Calculations on Cu3BO3 [R-3c] with DFT-r2SCAN yield a formation energy of -1.16 eV per atom.
With r2SCAN+D3(BJ), we obtain for rhombohedral MoNb3S8 [R3m] a volume of 18.9 Å³ per atom.
With DFT-r2SCAN, we obtain for orthorhombic GeMgNi2 [Cmcm] a unscreened plasma energy of free electrons of 4.27 eV, a least unscreened plasma energy over polarisations of 3.35 eV, a lowest plasmon of 16.72 eV, a plasmonic quality −ε1/ε2 at 633 nm of 0.09, a sunlight absorbed by an opaque piece of 43 % and a daylight through a 10 nm film of 27 %.
Calculations on orthorhombic HfLiRbS3 [Cmcm] with DFT-r2SCAN yield a mean on site force constant (Rb) of 30 N/m, a mean on site force constant (Li) of 81 N/m, a mean on site force constant (Hf) of 160 N/m and a mean on site force constant (S) of 116 N/m.
With DFT-r2SCAN, we obtain for triclinic HgK [P-1] a plasma frequency of 2.49 eV, a rms Fermi velocity of 4.96 ×10⁵ m/s, a resistivity times mean free path of 41.9 ×10⁻¹⁶ Ω m², a lowest plasma frequency of 1.99 eV, a highest plasma frequency of 2.97 eV and a resistivity times mean free path along best axis of 29.7 ×10⁻¹⁶ Ω m².
Calculations on CuCd2GaO4 [I-42m] with DFT-PBEsol yield a lowest optical phonon at the zone centre (negative if imaginary) of -81.84 cm⁻¹.
With DFT-HSE06, we obtain for trigonal Fe5Pb [P-3m1] a computed band gap of 0.00 eV.
With r2SCAN+rVV10, we obtain for triclinic C17H15N5O2 [P1] a mean Bader charge (C) of 0.30 e, a mean Bader charge (H) of 0.15 e, a mean Bader charge (O) of -0.86 e and a mean Bader charge (N) of -1.12 e.
Calculations on hexagonal AuInTi [P6_3/mmc] with PET-OMat-S (machine-learned potential) (remark: without LO-TO splitting) yield a highest zone-center phonon of 188 cm⁻¹.
Calculations on hexagonal Fe6Ge6Mn [P6/mmm] with DFT-r2SCAN yield a magnetisation of 1.13 T and a spin polarisation at Fermi level of -13 %.
With DFT-r2SCAN, we obtain for Fe3GeC [C2/c] a field gradient Vzz (Ge) of -5.07 ×10²¹ V/m², a field gradient's asymmetry (Ge) of 0.64, a quadrupole coupling size (Ge) of 24.0 MHz, a highest NQR line (Ge) of 3.87 MHz, a field gradient Vzz (C) of -0.30 ×10²¹ V/m² and a field gradient's asymmetry (C) of 0.34.
Calculations on orthorhombic CNb3 [Pmmn] with r2SCAN with the coupling to phonons yield a Sommerfeld coefficient γ in r2SCAN, with any correction for spin-orbit coupling of 5.95 mJ/(mol K²).
With r2SCAN+rVV10, we obtain for non-crystalline Si-Mg-B-O-N (cation ratio Si:Mg:B = 68:22:10, N/(N+O) = 0.25) (remark: a learned potential made the glass) a harmonic heat capacity (100 K) of 0.250 J/(g K), a harmonic heat capacity (150 K) of 0.413 J/(g K), a harmonic heat capacity (200 K) of 0.552 J/(g K), a harmonic heat capacity (250 K) of 0.669 J/(g K), a harmonic heat capacity (300 K) of 0.766 J/(g K) and a harmonic heat capacity (400 K) of 0.912 J/(g K).
Calculations on orthorhombic Au5Mo [Cmmm] with HSEsol (remark: not the ground state) yield a magnetic moment of 0.57 μB per atom.
With r2SCAN+rVV10, we obtain for triclinic C30H26CuN4O4 [P-1] an energy above hull of 166 meV/atom, a cohesive energy of 5.18 eV/atom and a density of 1.53 g/cm³.
Calculations on tetragonal Au6BaSn2 [P4/mmm] with DFT-r2SCAN yield a colour CIELAB (L*) of 84, a colour CIELAB (a*) of -2, a colour CIELAB (b*) of -1 and a colour CIELAB (C*) of 3.
Calculations on HfCu8In3 [R3m] with DFT-r2SCAN yield a nearest neighbours (Cu–Cu) of 2.48 Å, a nearest neighbours (Cu–In) of 2.91 Å and a nearest neighbours (Hf–Cu) of 2.91 Å.
With r2SCAN+rVV10 with HSE06 band edges, we obtain for a Mg atom occupying an Al lattice site (Mg(Al)) in tetragonal AlBaGaTe4 [P4/nbm] (optimal growth conditions for forming the defect) a formation energy with Fermi level in mid gap of 0.46 eV.
Calculations on monoclinic BrLiO2Te [P2_1/m] with DFT-HSE06 yield a computed least direct gap of 3.88 eV, a computed band gap with spin-orbit coupling of 3.43 eV and a computed least direct gap with spin-orbit coupling of 3.79 eV.
With vdW-DF3-opt2, we obtain for orthorhombic Ag3InPd3Sb [Imm2] (+2.4% biaxial strain parallel to (010), zero out-of-plane strain) a density of states within about 0.2 eV of the Fermi level of 0.392 states/eV per atom.
With DFT-r2SCAN, we obtain for rhombohedral Na2O7SrV2 [R32] an electrons per atom (filled shells, V 3d) of 3.0, a band centre from the valence band top (filled shells, V 3d) of -2.65 eV, an electrons per atom (filled shells, O 2p) of 4.9 and a band centre from the valence band top (filled shells, O 2p) of -1.58 eV.
Calculations on monoclinic Cs2NaO4V [P2_1/m] with DFT-r2SCAN yield an elastic constant (C46) of -2.4 GPa.
Calculations on hole transport in monoclinic ditellurium pentoxide (Te2O5) [P2_1] with r2SCAN+SOC yield a Seebeck coefficient at 600 K (doping 1e+18 per cm³) of 756 μV/K, a Seebeck coefficient at 600 K (doping 1e+19 per cm³) of 558 μV/K, a Seebeck coefficient at 600 K (doping 1e+20 per cm³) of 360 μV/K and a Seebeck coefficient at 600 K (doping 1e+21 per cm³) of 164 μV/K.
Calculations on tetragonal AlNi8 [I4/mmm] with DFT-r2SCAN yield an electrons per atom (filled shells, Ni 3d) of 8.8, a band centre from the Fermi level (filled shells, Ni 3d) of -2.17 eV, an electrons per atom (filled shells, Al 3p) of 2.6 and a band centre from the Fermi level (filled shells, Al 3p) of -4.39 eV.
Calculations on K5AtCl4 [R-3m] with r2SCAN+rVV10 shifted to the HSE06 gap yield a refractive index at long wavelengths of 1.63, an electronic permittivity of 2.67, a refractive index at 589 nm of 1.66, a birefringence at long wavelengths of 0.005, a birefringence at 589 nm of 0.004 and a Abbe number of 32.
Calculations on trigonal AlCaCl6Na [P312] with r2SCAN+rVV10 yield an electron density of states mass of 0.51 m_e, an effective density of conduction states at 300 K of 9e+18 per cm³, a distance to the next conduction band of 1.81 eV, a hole mass of 4.4 m_e, a hole density of states mass of 12 m_e and an effective density of valence states at 300 K of 1.1e+21 per cm³.
With DFT-r2SCAN, we obtain for tetragonal CaCu2Ga2 [P4/nmm] an electrons per atom (filled shells, Cu 3d) of 9.7, a band centre from the Fermi level (filled shells, Cu 3d) of -3.34 eV, an electrons per atom (filled shells, Ga 4s) of 1.4, a band centre from the Fermi level (filled shells, Ga 4s) of -6.34 eV, an electrons per atom (filled shells, Ga 4p) of 2.7 and a band centre from the Fermi level (filled shells, Ga 4p) of -2.62 eV.
With r2SCAN+U, we obtain for hexagonal Ba2CrFeO5 [P-62m] a volume of 15.6 Å³ per atom.
With r2SCAN+rVV10 with HSE06 band edges, we obtain for monolayer PtTe2 on NiSi2(111) (remark: this method failed a lab check: a barrier's change between two contacts, against spectra) an electron barrier of 0.826 eV and a hole barrier of -0.175 eV.
Calculations on orthorhombic Bi3Cl2O4Rb [Amm2] with DFT-r2SCAN yield a volume of 20.7 Å³ per atom.
With r2SCAN+rVV10, we obtain for triclinic Al2O12Si4 [P-1] (T = 600 K) a median free path (heat carriers) of 14 nm, a median speed (heat carriers) of 4.1 km/s and a median lifetime (heat carriers) of 2.7 ps.
With r2SCAN+rVV10, we obtain for monoclinic C4H8N6O2 [P2_1/c] an energy above hull of 40 meV/atom, a cohesive energy of 4.62 eV/atom and a density of 1.72 g/cm³.